| Compound | Space group | System | Method | Result |
|---|---|---|---|---|
| Sn3SSe3Te2 | P3m1 | - | rVV10 | lowest zone-center optical phonon frequency (negative if imaginary) 18.41 1/cm |
| Cu5Sn | R32 | - | MACE-MPA-0 (machine-learned potential) | lowest zone-center optical phonon frequency (negative if imaginary) 79.17 1/cm |
| In5GaP4Sb2 | C222 | +1% uniaxial strain along [010] | DFT-r2SCAN | lowest zone-center optical phonon frequency (negative if imaginary) 46.70 1/cm |
| cadmium diarsenide (CdAs2) | I4122 | +1.6% uniaxial strain along [001], other dimensions held | PET-OMAD-S (machine-learned potential) | lowest zone-center optical phonon frequency (negative if imaginary) 47.90 1/cm |
| NbPt2 | Immm | -0.8% biaxial strain in the (001) plane | SOGGA11 | lowest zone-center optical phonon frequency (negative if imaginary) 105.7 1/cm |
| MoSi2-type Ti2Pd | I4/mmm | - | optB86b-vdW | lowest zone-center optical phonon frequency (negative if imaginary) 155.6 1/cm |
| ZnPbSSe | P-6m2 | - | rVV10 | lowest zone-center optical phonon frequency (negative if imaginary) -56.74 1/cm |
| Ga2SiTe | I-42d | +2% uniaxial strain along [001] | DFT-PBEsol | lowest zone-center optical phonon frequency (negative if imaginary) 58.28 1/cm |
| Sb4AlNAs4 | I-4 | -0.5% uniaxial strain along [110] | DFT-r2SCAN | lowest zone-center optical phonon frequency (negative if imaginary) 58.58 1/cm |
| FeAuF6 | R-3 | - | DFT-PBEsol | lowest zone-center optical phonon frequency (negative if imaginary) 71.53 1/cm |
| Cd2Zn2SSe3 | P3m1 | - | DFT-HSE06 | lowest zone-center optical phonon frequency (negative if imaginary) 31.80 1/cm |
| Cd2Ge2Sb3P | C2 | - | MACE-MPA-0 (machine-learned potential) | lowest zone-center optical phonon frequency (negative if imaginary) 31.72 1/cm |
| ordered Hf0.5Ti0.5O2 | I41md | +1.2% uniaxial strain along [001] | DFT-HSE06 | lowest zone-center optical phonon frequency (negative if imaginary) -40.66 1/cm |
| WGe | P4/nmm | - | vdW-DF3-opt2 | lowest zone-center optical phonon frequency (negative if imaginary) 139.4 1/cm |
| K2S | Fm-3m | +3% uniaxial strain along [111] | DFT-PBEsol | lowest zone-center optical phonon frequency (negative if imaginary) 123.7 1/cm; κl,avg (300 K) 3.079 W m⁻¹ K⁻¹; lattice thermal conductivity perpendicular to the c axis at 300 K 3.185 W m⁻¹ K⁻¹; phonon thermal conductivity along the c-axis at 300 K 2.868 W m⁻¹ K⁻¹; mean κ_lat of the monoisotopic crystal at T = 300 K 3.098 W m⁻¹ K⁻¹ |
| ordered ZnSe0.125Te0.875 | P3m1 | -1% biaxial strain in the (10-10) plane | DFT-r2SCAN | lowest zone-center optical phonon frequency (negative if imaginary) 20.98 1/cm |
| BaRu2AsP | I4mm | - | PET-OMAD-S (machine-learned potential) | lowest zone-center optical phonon frequency (negative if imaginary) 83.01 1/cm |
| barium digermanide (BaGe2) | P-3m1 | - | rev-vdW-DF2 | lowest zone-center optical phonon frequency (negative if imaginary) 101.3 1/cm |
| Li2TiCrS4 | P2/m | - | MACE-MPA-0 (machine-learned potential) | lowest zone-center optical phonon frequency (negative if imaginary) 61.01 1/cm |
| Sc2Ag3 | I4/mmm | at 10 GPa | PET-OMat-S (machine-learned potential) | lowest zone-center optical phonon frequency (negative if imaginary) 102.8 1/cm |
| Ta2W4Mo | R-3m | +0.8% uniaxial strain along [0001] | DFT-r2SCAN | lowest zone-center optical phonon frequency (negative if imaginary) 132.7 1/cm |
| Mg2Si | Fm-3m | +1.5% biaxial strain in the (110) plane | PBEsol+D3(BJ) | lowest zone-center optical phonon frequency (negative if imaginary) 256.6 1/cm |
| MgRuPd2 | P4/mmm | - | PET-OMat-S (machine-learned potential) | lowest zone-center optical phonon frequency (negative if imaginary) 105.1 1/cm |
| ScZrN | P-6m2 | -1.5% biaxial strain in the (11-20) plane | DFT-r2SCAN | lowest zone-center optical phonon frequency (negative if imaginary) 47.43 1/cm |